First-principles data

Task: estimate the r²SCAN result for GeAs2 [Pmc21].
Answer: conventional cell volume (Z = 4) 318.0 Å³

Task: estimate the r²SCAN result for orthorhombic BiPd6Ba2P [#59].
Answer: volume of the conventional unit cell 451.6 Å³, number of atoms in the cell 20 and volume per atom 22.58 Å³

Q: What does r2SCAN+rVV10 give for tetragonal V2Ti2ZrN5 [#139]?
A: The cell volume (Z = 2) is 194.6 Å³.

Task: estimate the r2SCAN+rVV10 result for CaYPd2 [P4/mmm].
Answer: cell volume V (Z = 1) 85.37 Å³

Q: What does PET-OMAD-S (machine-learned potential) give for Zr4RuRh [P4/mmm]?
A: The cell volume V (6 atoms) is 110.9 Å³.

Q: What does r²SCAN give for tetragonal In7AgBa2 [#115]?
A: The volume of the unit cell (10 atoms) is 293.2 Å³.

Q: What does GGA-PBEsol give for RuRhP [F-43m]?
A: The cell volume is 165.2 Å³, the number of atoms in the cell is 12 and the volume per atom is 13.76 Å³.

Task: estimate the GGA-PBEsol result for Cu3AsTe4 [I-42m].
Answer: unit-cell volume (Z = 2) 413.6 Å³ and volume per atom 25.85 Å³

Q: What does r2SCAN+rVV10 give for tetragonal HgPo [#136]?
A: The volume of the unit cell is 321.4 Å³, the number of formula units Z is 4 and the volume per atom is 40.18 Å³.

Q: What does PET-OMat-S (machine-learned potential) give for monoclinic Ni2Ti2HfSi3 [#6]?
A: The unit cell volume (Z = 1) is 117.4 Å³.

Q: What does rigid-ion Morse (force field) give for rhombohedral ZnSiO3 [#161]?
A: The unit cell volume (hexagonal axes) is 265.5 Å³ and the number of atoms in the cell is 30.

Task: estimate the vdW-DF3-opt2 result for tetragonal Hg3Ti2Hf [#123].
Answer: cell volume V 114.8 Å³ and number of formula units Z 1

Q: What does PET-OMat-S (machine-learned potential) give for D019 WIr3 [P63/mmc]?
A: The cell volume V is 117.6 Å³ and the number of formula units Z is 2.

Task: estimate the r2SCAN+U result for Fe(SeO4)F [P-1].
Answer: unit-cell volume (14 atoms) 186.3 Å³

Q: What does MACE-MPA-0 (machine-learned potential) give for Zr3MoTi4Si8 [Pmm2]?
A: The unit cell volume is 254.6 Å³, the number of atoms in the cell is 16 and the volume per atom is 15.91 Å³.

Q: What does r2SCAN+rVV10 give for triclinic C14H13CoNO7 [#2]?
A: The unit-cell volume (72 atoms) is 648.0 Å³.

Q: What does vdW-DF give for tetragonal BaTiO3 [P4mm]?
A: The volume of the unit cell (5 atoms) is 69.81 Å³.

Q: What does r²SCAN give for monoclinic Ni2NbTa3Si4 [#8]?
A: The unit cell volume is 279.5 Å³, the number of formula units Z is 2 and the volume per atom is 13.98 Å³.

Task: estimate the r²SCAN result for hexagonal Ga3In6Co2Ba [#191].
Answer: unit cell volume 252.2 Å³, number of formula units Z 1 and volume per atom 21.02 Å³

Q: What does r²SCAN give for cubic ZrHf3Sr24O32 [#221]?
A: The unit cell volume is 1041 Å³ and the number of formula units Z is 1.

Q: What does GGA-PBEsol give for tetragonal InZnPt2Sr [#119]?
A: The unit-cell volume (Z = 2) is 209.4 Å³.

Task: estimate the r²SCAN result for Cd2GeSiAs2P2 [C2].
Answer: volume of the conventional unit cell 370.7 Å³, number of atoms in the cell 16 and volume per atom 23.17 Å³

Q: What does r2SCAN+U give for monoclinic MnCd2I6 [#6]?
A: The cell volume V (Z = 2) is 678.8 Å³ and the volume per atom is 37.71 Å³.

Task: estimate the r²SCAN result for tetragonal PbCdLi2O4 [#121].
Answer: unit-cell volume (Z = 2) 201.4 Å³ and volume per atom 12.59 Å³

Q: What does r²SCAN give for orthorhombic FeHfSi2 [#71]?
A: The unit-cell volume (48 atoms) is 670.1 Å³ and the volume per atom is 13.96 Å³.

Q: What does r²SCAN give for La3Co2Zn9 [Immm]?
A: The unit cell volume (Z = 2) is 524.4 Å³.

Task: estimate the AM05 result for monoclinic GaInSTe [#6].
Answer: unit cell volume (8 atoms) 238.4 Å³

Q: What does PET-OMAD-S+D3(BJ) (machine-learned potential) give for trigonal PbGeP2 [#156]?
A: The unit cell volume is 100.9 Å³ and the number of atoms in the cell is 4.

Q: What does r2SCAN+rVV10 give for cubic NbCsI6 [#216]?
A: The unit cell volume (32 atoms) is 1471 Å³.

Task: estimate the DFT-LDA result for orthorhombic HfVSi2 [#47].
Answer: cell volume (Z = 1) 57.84 Å³ and volume per atom 14.46 Å³

Task: estimate the GGA-PBE result for Zr2CoCuSn2 [P3m1].
Answer: unit cell volume (Z = 1) 115.0 Å³

Q: What does GGA-PBEsol give for GdN [Fm-3m]?
A: The volume of the unit cell is 119.4 Å³ and the number of atoms in the cell is 8.